DFT results

formula  symmetry  method  result
InSn  P2_1/m, no. 11  r²SCAN  In 5s contribution to N(EF) in states per eV per In atom 0.075; In 5p contribution to N(EF) in states per eV per In atom 0.38; Sn 5s contribution to N(EF) in states per eV per Sn atom 0.062; Sn 5p contribution to N(EF) in states per eV per Sn atom 0.42
V6Mo5Mn  Immm  r²SCAN  V 3d contribution to N(EF) in states per eV per V atom 0.58; Mo 4d contribution to N(EF) in states per eV per Mo atom 0.43; Mn 3d contribution to N(EF) in states per eV per Mn atom 0.61
ThWB4  Cmmm, no. 65  r²SCAN  Th 6d contribution to N(EF) in states per eV per Th atom 0.28; Th 5f contribution to N(EF) in states per eV per Th atom 0.29; W 5d contribution to N(EF) in states per eV per W atom 0.99; B 2p contribution to N(EF) in states per eV per B atom 0.083
LaNi2GaN  Cmcm, no. 63  r²SCAN  La 5d contribution to N(EF) in states per eV per La atom 0.28; La 4f contribution to N(EF) in states per eV per La atom 0.069; Ni 3d contribution to N(EF) in states per eV per Ni atom 0.75; Ga 4s contribution to N(EF) in states per eV per Ga atom 0.043; Ga 4p contribution to N(EF) in states per eV per Ga atom 0.25; N 2p contribution to N(EF) in states per eV per N atom 0.39